Simulation summary

At the r2SCAN+U level, inverse trirutile V₂WO₆ (temperature: 300 K) shows a median free path (heat carriers) of 32 nm, a median speed (heat carriers) of 3.5 km/s and a median lifetime (heat carriers) of 8.3 ps.
According to r2SCAN, orthorhombic GdF₃ (temperature: 600 K) has a median free path (heat carriers) of 8.3 nm, a median speed (heat carriers) of 2.6 km/s and a median lifetime (heat carriers) of 2.9 ps.
According to r2SCAN+rVV10, Cs3Mg2Cl7 [I4/mmm] (at 300 K) has a median free path (heat carriers) of 8.3 nm, a median speed (heat carriers) of 2.0 km/s and a median lifetime (heat carriers) of 4.4 ps.
At the r2SCAN+rVV10 level, YPaSe₄ [C2/m, #12] (temperature: 300 K) shows a median free path (heat carriers) of 61 nm, a median speed (heat carriers) of 2.1 km/s and a median lifetime (heat carriers) of 26 ps.
At the r2SCAN level, wurtzite GaAs [P63mc] (at 300 K) shows a median free path (heat carriers) of 150 nm, a median speed (heat carriers) of 2.6 km/s and a median lifetime (heat carriers) of 47 ps.
According to r2SCAN, Cs2PtF6 [P-3m1] (at 300 K) has a median free path (heat carriers) of 6.6 nm, a median speed (heat carriers) of 1.3 km/s and a median lifetime (heat carriers) of 4.5 ps.
According to r2SCAN, coesite (SiO₂) [C2/c, #15] (temperature: 300 K) has a median free path (heat carriers) of 35 nm, a median speed (heat carriers) of 3.7 km/s and a median lifetime (heat carriers) of 9.6 ps.
According to r2SCAN, K2GdF5 [Pnma] (at 300 K) has a median free path (heat carriers) of 9.8 nm, a median speed (heat carriers) of 2.0 km/s and a median lifetime (heat carriers) of 4.2 ps.
At the r2SCAN level, Hf₃Ni₄Bi₂Sb₂ [I4̄2m, #121] (temperature: 300 K) shows a median free path (heat carriers) of 130 nm, a median speed (heat carriers) of 2.2 km/s and a median lifetime (heat carriers) of 48 ps.
According to r2SCAN, Mg₅Si₂O₈F₂ [P2₁/c, #14] (temperature: 600 K) has a median free path (heat carriers) of 15 nm, a median speed (heat carriers) of 4.5 km/s and a median lifetime (heat carriers) of 3.1 ps.
At the r2SCAN+U level, La₂MnTiO₆ [P2₁/c, #14] (temperature: 300 K) shows a median free path (heat carriers) of 44 nm, a median speed (heat carriers) of 3.0 km/s and a median lifetime (heat carriers) of 12 ps.
According to r2SCAN, ZnPtTeO₆ [P4₂nm, #102] (temperature: 300 K) has a median free path (heat carriers) of 64 nm, a median speed (heat carriers) of 3.3 km/s and a median lifetime (heat carriers) of 17 ps.
At the r2SCAN+U level, MnNbO₄ [C2/m, #12] (temperature: 600 K) shows a median free path (heat carriers) of 14 nm, a median speed (heat carriers) of 3.0 km/s and a median lifetime (heat carriers) of 3.9 ps.
According to r2SCAN+U, AlCrO₃ [R3̄, #148] (temperature: 300 K) has a median free path (heat carriers) of 77 nm, a median speed (heat carriers) of 5.2 km/s and a median lifetime (heat carriers) of 13 ps.
According to r2SCAN+rVV10, spinel Y₂MgTe₄ (temperature: 300 K) has a median free path (heat carriers) of 85 nm, a median speed (heat carriers) of 1.6 km/s and a median lifetime (heat carriers) of 42 ps.
At the r2SCAN level, KNdW₂O₈ [C2/m, #12] (temperature: 300 K) shows a median free path (heat carriers) of 29 nm, a median speed (heat carriers) of 2.4 km/s and a median lifetime (heat carriers) of 9.6 ps.